Calculated properties

DFT-LDA run on spinel ZnIn2O4 (Fd-3m) finished: unit-cell volume (56 atoms) = 698.4 Å³
DFT (PBEsol) run on L12 Au3Ag (Pm-3m) finished: unit-cell volume = 67.42 Å³, number of formula units Z = 1
r2SCAN meta-GGA run on Mg2STe (P3m1) finished: cell volume V = 111.3 Å³, number of atoms in the cell = 4, volume per atom = 27.84 Å³
HSE06 hybrid DFT run on ZnScPdNi (F-43m) finished: unit cell volume = 239.2 Å³, number of formula units Z = 4, volume per atom = 14.95 Å³
r2SCAN meta-GGA run on ZrTi2N4 (Cmcm) finished: cell volume = 290.5 Å³, number of formula units Z = 4, volume per atom = 10.38 Å³
PET-OMAD-S (machine-learned potential) run on CsRbAgSb (Ama2) finished: unit cell volume = 614.4 Å³, number of atoms in the cell = 16
r2SCAN meta-GGA run on LaInO (P4/nmm) finished: volume of the unit cell = 143.6 Å³, number of formula units Z = 2
r2SCAN meta-GGA run on RbSc4FeIrTe2 (P4/mmm) finished: unit cell volume (9 atoms) = 234.0 Å³, volume per atom = 26.00 Å³
DFT-LDA run on Cd2PI (R3m) finished: unit cell volume (hexagonal axes) = 353.6 Å³, number of atoms in the cell = 12
PET-OMat-S (machine-learned potential) run on Sc2TeSe3 (Cm) finished: conventional cell volume = 277.6 Å³, number of atoms in the cell = 12
r2SCAN meta-GGA run on ScMo2Fe6Ga4 (Immm) finished: unit cell volume (Z = 2) = 363.2 Å³
r2SCAN meta-GGA run on LiScO2 (P41212) finished: unit cell volume (16 atoms) = 205.6 Å³
PET-OMAD-S+D3(BJ) (machine-learned potential) run on WMoSe4 (P-3m1) finished: unit cell volume = 225.0 Å³, number of formula units Z = 2
PET-OMat-S (machine-learned potential) run on corundum-type Mn2O3 (remark: not the ground state) finished: unit-cell volume (hexagonal axes, Z = 6) = 324.6 Å³, volume per atom = 10.82 Å³
HSE06 hybrid DFT run on Zr3TiTa2Ge4 (Amm2) finished: unit cell volume = 353.6 Å³, number of atoms in the cell = 20
r2SCAN meta-GGA run on KMg4SbBi2 (P4/mmm) finished: unit-cell volume (Z = 1) = 251.7 Å³, volume per atom = 31.47 Å³